First-principles data

Within r2SCAN meta-GGA, AgO6Sr2Ta [P2_1/m, #11] is found to have an enthalpy of formation of -2.5 eV per atom.

O4RhTa [Cmmm, #65] was studied in r2SCAN meta-GGA, where its enthalpy of formation equals -2.1 eV per atom.

Within WC, Rb2AuH5 [I4mm] (+2.4% biaxial strain in the (001) plane) is found to have a lowest optical phonon frequency at Γ (imaginary shown as negative) of 66.33 cm^-1.

Within r2SCAN+U, FeK2NaO3 [Cmme, #67] is found to have a V_zz at the Na nucleus of -1.15 ×10²¹ V/m², a quadrupole asymmetry parameter for sodium of 0.32, a Na quadrupolar coupling magnitude of 2.90 MHz, a position of the highest-frequency peak in the sodium NQR spectrum of 1.48 MHz, a V_zz at the Fe nucleus of -5.40 ×10²¹ V/m² and a quadrupole asymmetry parameter for iron of 0.28.

CLa4O3 [P2/c, #13] was studied in r2SCAN meta-GGA, where its per-atom electron population of the occupied La(5d) states equals 1.6, its normalized first moment of the occupied La 5d projected density of states about E_F equals -2.95 eV, its per-atom electron population of the occupied La(4f) states equals 0.2, its normalized first moment of the occupied La 4f projected density of states about E_F equals -2.79 eV, its per-atom electron population of the occupied C(2p) states equals 3.1 and its normalized first moment of the occupied C 2p projected density of states about E_F equals -1.65 eV.

BIn3N3P [Amm2, #38] was studied in AM05, where its calculated E_g equals 0.0 eV.

F6K2Pb [P-3m1, #164] was studied in vdW-DF-C09, where its highest zone-center phonon frequency of the computed cell equals 504.5 cm^-1.

Within r2SCAN meta-GGA, TlPr(SeO3)2 [C2/c] (remark: 4f levels left out) is found to have an energy above the convex hull of 10 meV per atom, a ρ of 5.72 g cm⁻³ and a heat of formation with spin-orbit effects included of -1.642 eV per atom.

La6MnTe2 [P-62m, #189] was studied in r2SCAN+rVV10, where its shortest La–Mn bond length equals 3.06 Å and its shortest La–Te bond length equals 3.36 Å.

MgSc3Zn4 [I4/mmm, #139] was studied in r2SCAN meta-GGA, where its average volume per atom equals 18 Å³/atom.

Within r2SCAN+rVV10, Ge5P15Se35Te45 glass (remark: a learned potential made the glass) is found to have a c_v (harmonic, 500 K) of 0.262 J/g·K and a c_v (harmonic, 600 K) of 0.263 J/g·K.

Au2LaPd2Zn [Cmmm, #65] was studied in r2SCAN meta-GGA (remark: metallic, and in good metals electrons carry most of the heat), where its K/μ equals 3.25, its longitudinal wave speed c_L equals 3.87 km/s, its transverse sound velocity equals 1.81 km/s, its mean sound speed equals 2.04 km/s, its T_Debye equals 226 K and its κ_min equals 0.58 W m-1 K-1.

Br4Cl2Sn3 [P-3m1, #164] was studied in r2SCAN+rVV10, where its calculated E_g equals 2.3 eV.

An In-for-Hg substitution in zinc blende HgS (growth conditions giving the lowest defect formation energy) was studied in r2SCAN+rVV10 with HSE06 band edges (remark: Its formation energy is below zero at every Fermi level, so either the crystal takes up this defect in bulk, or a competing phase that would limit it isn't listed), where its E_f(q = +1, E_F = E_VBM) equals -0.75 eV and its E_f(q = 0, E_F = E_VBM) equals -0.36 eV.

Within r2SCAN+rVV10, Cl4Hg3In4 [Amm2, #38] is found to have a calculated E_g of 0.8 eV.

Within r2SCAN+rVV10, F6O2Pt [R-3, #148] is found to have a fractional change in magnetic moment per fractional change in volume of 0.56 and a hydrostatic bulk modulus of 16.8 GPa.

Within r2SCAN + spin-orbit coupling, electrons as charge carriers in AgPSe [Pnma, #62] (remark: The undoped crystal's own electrons and holes change the coefficient by 10 μV/K or more up to 10²⁰ per cm³ at 300 K, up to 10²¹ at 600 K and up to 10²¹ at 900 K, and the second set's often at heavier doping and lower temperature too. Those values hang on the overlap, and on giving electrons and holes the same relaxation time. r2SCAN can close a real gap) is found to have a (S²σ/τ)_max at T = 300 K of 10 ×10¹⁰ W/(m K² s), a (S²σ/τ)_max at T = 600 K of 20 ×10¹⁰ W/(m K² s) and a (S²σ/τ)_max at T = 900 K of 26 ×10¹⁰ W/(m K² s).

The (10-1) facet of LaO6SbSr2 [P2_1/c, #14] (top layer O, then O and O, from the bulk band edges) was studied in HSE06 hybrid DFT, where its VBM depth below vacuum equals 6.4 eV.

Within r2SCAN meta-GGA, Pd5TlAs [P4/mmm] is found to have a lightness (L*) of 84, an a* (CIELAB colour) of -3, a b* value of 8 and a CIELAB chroma C* of 8.

Within r2SCAN+rVV10, PrRb3Se6Tb2 [C2/m, #12] is found to have an energy separation ΔE to the next valence band of 0.00 eV.

Ag2BrCl2Cs [P2_1/m, #11] was studied in r2SCAN+rVV10, where its per-atom electron population of the occupied Cl(3p) states equals 5.7 and its occupied Cl 3p band centre relative to the VBM equals -1.88 eV.

Si0.38Ba0.35B0.27O1.515 glass was studied in r2SCAN+rVV10 (remark: a learned potential made the glass), where its site-averaged B Born charge equals 2.12 e, its site-averaged Ba Born charge equals 2.64 e, its site-averaged O Born charge equals -1.76 e and its site-averaged Si Born charge equals 3.08 e.

Al4Ga3 [Immm, #71] was studied in r2SCAN meta-GGA, where its ρλ along the worst axis equals 6.00 ×10⁻¹⁶ Ω m².

P-4m2 AlInAs2(100) [zincblende (110)] on P-4m2 InGaP2(112) [zincblende (110)], fit 4 was studied in r2SCAN+rVV10 with HSE06 band edges (remark: not checked against measurements), where its valence-band offset (film minus the substrate) equals 0.30 eV and its conduction-band offset (film minus the substrate) equals -0.08 eV.

An In-for-Cd substitution (next to 1 S and 3 Te) in CdS3TeZn3 [P3m1, #156] (1 in every 6 substituted) was studied in TM, where its calculated energy of the lowest unoccupied state relative to the highest occupied state equals 0.000 eV.

Ta6TeSe2 [C2/m] was studied in r2SCAN+rVV10, where its bulk layer spacing d equals 10.48 Å and its minimum interatomic separation between neighbouring layers equals 3.69 Å.

Within r2SCAN+U, Br6CeCsTl2 [P2_1/c, #14] is found to have a per-atom electron population of the occupied Ce(4f) states of 1.2, an occupied Ce 4f band centre relative to the VBM of -0.17 eV, a per-atom electron population of the occupied Br(4p) states of 5.4 and an occupied Br 4p band centre relative to the VBM of -2.24 eV.

Mg3Rh2Sr2 [C2/m, #12] was studied in r2SCAN meta-GGA, where its elastic stiffness C44 equals 38.3 GPa, its elastic stiffness C55 equals 20.1 GPa, its elastic stiffness C66 equals 26.5 GPa, its elastic stiffness C15 equals -0.5 GPa, its elastic stiffness C25 equals 6.0 GPa and its elastic stiffness C35 equals 7.7 GPa.

Within PET-OMAD-S (machine-learned potential), CSi3Sn [Cm, #8] is found to have a Voigt–Reuss–Hill shear modulus of 57.07 GPa, a Hill Young's modulus E_H of 143.6 GPa, a highest zone-center phonon frequency of the computed cell of 777.2 cm^-1, a Poisson's ratio (Voigt–Reuss–Hill average) of 0.258, an empirically estimated Vickers hardness of 8.618 GPa and a longitudinal sound speed in the polycrystalline material of 6.586 km/s.

C2N3Nb4W [P-6m2, #187] was studied in MACE-MPA-0 (machine-learned potential), where its Voigt–Reuss–Hill shear modulus equals 156.4 GPa, its Hill Young's modulus E_H equals 414.2 GPa, its elastic stiffness constant C11 equals 642.5 GPa, its elastic stiffness constant C12 equals 278.8 GPa, its elastic stiffness constant C13 equals 247.1 GPa and its elastic stiffness constant C33 equals 695.6 GPa.

The (10-12) facet of AlN2Zr3 [P6_3/mmc, #194] was studied in r2SCAN meta-GGA, where its WF equals 3.3 eV.

Within r2SCAN+U, MgMn5O24P6Ti [P1, #1] is found to have an avg. Bader vol. (Mg) of 4.9 Å³, an avg. Bader vol. (Mn) of 9.9 Å³, an avg. Bader vol. (Ti) of 7.2 Å³, an avg. Bader vol. (P) of 2.8 Å³ and an avg. Bader vol. (O) of 15.3 Å³.